Calculated properties

Sc3Sb2O2 in C2/m by DFT-r2SCAN → hull distance 98 meV per atom, cohesive energy E_c 5.54 eV atom⁻¹, DOS(E_F) 0.15 per eV per atom, bare linear specific-heat coefficient γ_b 2.38 mJ/(mol K²), D_calc 5.00 g cm⁻³, heat of formation with spin-orbit effects included -2.272 eV atom⁻¹
SnAsTe₃ in R3m by r2SCAN+rVV10 → hull distance 26 meV per atom, cohesive energy E_c 2.90 eV atom⁻¹, DOS(E_F) 0.47 per eV per atom, bare linear specific-heat coefficient γ_b 5.50 mJ/(mol K²), D_calc 6.41 g cm⁻³, heat of formation with spin-orbit effects included -0.091 eV atom⁻¹
antiperovskite Li3OBr in Pm-3m by DFT-PBEsol → minimum optical phonon frequency ω_min at the Γ point (imaginary modes negative) 163.9 cm^-1, mean coefficient of linear thermal expansion at T = 300 K 22.48 10⁻⁶/K, Gruneisen gamma at 300 K 1.277, Cp (300 K) 106.10 J/(mol K), standard entropy at 298.15 K 110.35 J/(mol K)
zirconium monochloride (ZrCl) in R-3m by r2SCAN+rVV10 → hull distance 0.0 meV per atom, cohesive energy E_c 5.23 eV atom⁻¹, DOS(E_F) 0.23 per eV per atom, bare linear specific-heat coefficient γ_b 1.08 mJ/(mol K²), D_calc 4.66 g cm⁻³
SnP2O7 in P-1 by DFT-r2SCAN → entropy of lattice vibrations at 50 K 10 J/(mol K), entropy of lattice vibrations at 100 K 38 J/(mol K), entropy of lattice vibrations at 200 K 99 J/(mol K), entropy of lattice vibrations at 298 K 154 J/(mol K), entropy of lattice vibrations at 600 K 284 J/(mol K), entropy of lattice vibrations at 1000 K 398 J/(mol K)
intermetallic SrPd₂Zn in R-3m by DFT-r2SCAN → hull distance 51 meV per atom, cohesive energy E_c 3.48 eV atom⁻¹, DOS(E_F) 0.31 per eV per atom, bare linear specific-heat coefficient γ_b 2.92 mJ/(mol K²), D_calc 7.00 g cm⁻³
intermetallic Sc₃Ir₄Ga in Pmmm by DFT-r2SCAN → hull distance 26 meV per atom, cohesive energy E_c 6.40 eV atom⁻¹, DOS(E_F) 0.13 per eV per atom, bare linear specific-heat coefficient γ_b 2.40 mJ/(mol K²), D_calc 12.79 g cm⁻³, heat of formation with spin-orbit effects included -0.949 eV atom⁻¹
Y₂PtAl₆Ge₄ (yttrium platinum aluminum germanide) in R-3m by DFT-r2SCAN → hull distance 0.0 meV per atom, cohesive energy E_c 4.57 eV atom⁻¹, DOS(E_F) 0.20 per eV per atom, bare linear specific-heat coefficient γ_b 6.2 mJ/(mol K²), D_calc 5.29 g cm⁻³, heat of formation with spin-orbit effects included -0.649 eV atom⁻¹
α-B in R-3m, at 2.5 GPa by DFT-r2SCAN → minimum optical phonon frequency ω_min at the Γ point (imaginary modes negative) 492.0 cm^-1, mean coefficient of linear thermal expansion at T = 300 K 3.304 10⁻⁶/K, linear thermal expansion coefficient perpendicular to the c axis at 300 K 3.566 10⁻⁶/K, CTE ∥ c at 300 K 2.779 10⁻⁶/K, Gruneisen gamma at 300 K 0.899, Cp (300 K) 10.67 J/(mol K); vs lab value: B (phase not stated) at ambient pressure: linear thermal expansion coefficient 5 10⁻⁶/K (296 K, boron fibre, density 2.4 g/cm3); B (β, R-3m) at ambient pressure: linear thermal expansion coefficient 5 10⁻⁶/K (273 to 373 K); B (β, rhombohedral, R-3m) at ambient pressure: Grüneisen parameter 1 (high-temperature value, thermal expansion); B (β-rhombohedral, R-3m) at ambient pressure: heat capacity 11.1 J/(mol K) (single crystal, 298 K)
Pd₁₄BiSb (palladium bismuth antimonide) in P4/mmm by DFT-r2SCAN → hull distance 29 meV per atom, cohesive energy E_c 4.06 eV atom⁻¹, DOS(E_F) 0.80 per eV per atom, bare linear specific-heat coefficient γ_b 30.2 mJ/(mol K²), D_calc 11.99 g cm⁻³, heat of formation with spin-orbit effects included -0.151 eV atom⁻¹
Lu₆IrO₁₂ (lutetium iridium oxide) in R-3 by DFT-r2SCAN → entropy of lattice vibrations at 50 K 36 J/(mol K), entropy of lattice vibrations at 100 K 118 J/(mol K), entropy of lattice vibrations at 200 K 281 J/(mol K), entropy of lattice vibrations at 298 K 418 J/(mol K), entropy of lattice vibrations at 600 K 707 J/(mol K), entropy of lattice vibrations at 1000 K 940 J/(mol K)
Pt₂AuS₄ (platinum gold sulfide) in P2/m by DFT-r2SCAN → constant-volume heat capacity (Cv, 50 K) 44.8 J/(mol K), constant-volume heat capacity (Cv, 100 K) 86.1 J/(mol K), constant-volume heat capacity (Cv, 200 K) 137.9 J/(mol K), constant-volume heat capacity (Cv, 298 K) 155.4 J/(mol K), constant-volume heat capacity (Cv, 600 K) 169.4 J/(mol K), constant-volume heat capacity (Cv, 1000 K) 172.9 J/(mol K)
MgIrZn4 in P6/mmm by DFT-r2SCAN → hull distance 66 meV per atom, cohesive energy E_c 2.70 eV atom⁻¹, DOS(E_F) 0.22 per eV per atom, bare linear specific-heat coefficient γ_b 3.12 mJ/(mol K²), D_calc 9.16 g cm⁻³, heat of formation with spin-orbit effects included -0.237 eV atom⁻¹
CaOsSi (calcium osmium silicide) in P4/nmm by DFT-r2SCAN → hull distance 0.0 meV per atom, cohesive energy E_c 5.50 eV atom⁻¹, DOS(E_F) 0.38 per eV per atom, bare linear specific-heat coefficient γ_b 2.64 mJ/(mol K²), D_calc 7.07 g cm⁻³, heat of formation with spin-orbit effects included -0.520 eV atom⁻¹
La5Sn3Se in P63/mcm by DFT-r2SCAN → hull distance 0.0 meV per atom, cohesive energy E_c 4.79 eV atom⁻¹, DOS(E_F) 0.47 per eV per atom, bare linear specific-heat coefficient γ_b 9.90 mJ/(mol K²), D_calc 6.46 g cm⁻³, heat of formation with spin-orbit effects included -1.238 eV atom⁻¹
SrPdO₅P in C2/c by DFT-r2SCAN → hull distance 96 meV per atom, cohesive energy E_c 5.08 eV atom⁻¹, DOS(E_F) 0.30 per eV per atom, bare linear specific-heat coefficient γ_b 5.68 mJ/(mol K²), D_calc 4.87 g cm⁻³